Formula  Symmetry  Theory  c44 [GPa]  Poisson's ratio (Hill)  Longitudinal wave speed cL in a polycrystal [km/s]  Polycrystalline transverse sound velocity [km/s]  Elastic Debye temperature θD [K]
Au4Pd4Zr  I4/mmm, #139  PET-OMat-S (machine-learned potential)  57.77  0.355  3.836  1.817  236.9
HfCoNiSi2  I-4m2  PET-OMat-S (machine-learned potential)  96.21  0.303  5.742  3.054  427.4